Computed values

DFT (r2SCAN) predicts that cubic Ba4Sr4Si3Ge in P-43m, no. 215 has a cell volume of 482.6 Å³ and a number of formula units Z of 1.
PBE+D3(BJ) gives CsBiO3 in Pm-3m a unit cell volume of 87.18 Å³ and a number of atoms in the cell of 5.
GFN1-xTB (tight binding) gives monoclinic Ga5YN6 in Cm, no. 8 a volume of the unit cell (24 atoms) of 305.9 Å³.
BEEF-vdW predicts that hexagonal W3N in P6_322, no. 182 has a cell volume (8 atoms) of 107.9 Å³.
DFT (r2SCAN) predicts that orthorhombic La2CuZn3 in Pmm2, no. 25 has a unit cell volume of 132.6 Å³ and a number of formula units Z of 1.
DFT (PBE) predicts that rhombohedral BiIn3O6 in R3, no. 146 has a cell volume (hexagonal axes) of 424.0 Å³ and a number of atoms in the cell of 30.
HSEsol gives Zr3MoPd2Si3 in Amm2 a unit-cell volume of 289.6 Å³ and a number of atoms in the cell of 18.
DFT (r2SCAN) predicts that hexagonal YZnP in P-6m2, no. 187 has a unit cell volume (Z = 1) of 55.20 Å³.
DFT (r2SCAN) gives Sn2CGe in P3m1 a unit cell volume (12 atoms) of 263.7 Å³.
DFT (PBEsol) predicts that tetragonal PbTiO2S in P4/mmm, no. 123 has a unit cell volume (5 atoms) of 75.77 Å³.
DFT (r2SCAN) predicts that cubic SrHfO3 in Pm-3m (remark: doubtful) has a cell volume of 69.21 Å³ and a number of formula units Z of 1.
hybrid DFT (HSE06) gives CaCuPN in P4/nmm a cell volume (8 atoms) of 114.8 Å³ and a volume per atom of 14.35 Å³.
DFT (PBE) predicts that tetragonal LaCoGe in P4/nmm, no. 129 has a cell volume of 125.2 Å³ and a number of atoms in the cell of 6.
DFT (PBEsol) gives rhombohedral TiAl3O6 in R3, no. 146 a conventional cell volume (hexagonal axes) of 272.4 Å³ and a number of formula units Z of 3.
DFT (r2SCAN) gives PaGeAs in P4/nmm a unit cell volume (Z = 2) of 130.9 Å³ and a volume per atom of 21.82 Å³.
DFT (r2SCAN) predicts that rhombohedral ScGa(BO3)2 in R-3, no. 148 has a cell volume (hexagonal axes, Z = 3) of 278.4 Å³.
DFT (r2SCAN) predicts that trigonal KFe3CrO7 in P3, no. 143 has a unit cell volume of 155.8 Å³ and a number of formula units Z of 1.
GFN1-xTB (tight binding) gives rock-salt PbSe in Fm-3m a unit-cell volume (8 atoms) of 208.3 Å³.
PBE+D3(BJ) predicts that orthorhombic CuAlCl4 (cuprous aluminum tetrachloride) in Cmmm, no. 65 has a unit-cell volume (Z = 2) of 245.5 Å³ and a volume per atom of 20.46 Å³.
DFT (PBEsol) predicts that CdY2PbO6 in R3 has a unit cell volume (hexagonal axes, Z = 3) of 426.2 Å³ and a volume per atom of 14.21 Å³.
revTPSS gives CaNiIn5 in P4/mmm a conventional cell volume of 153.9 Å³ and a number of formula units Z of 1.
r²SCAN-L gives B4 magnesium selenide a conventional cell volume of 103.7 Å³, a number of formula units Z of 2 and a volume per atom of 25.92 Å³.
DFT (PBEsol) gives tetragonal Sr2CuFeO3S in P4/nmm, no. 129 a conventional cell volume of 228.6 Å³ and a number of formula units Z of 2.
SevenNet-0+D3(BJ) (machine-learned potential) gives t-zirconia a unit-cell volume of 68.82 Å³, a number of formula units Z of 2 and a volume per atom of 11.47 Å³.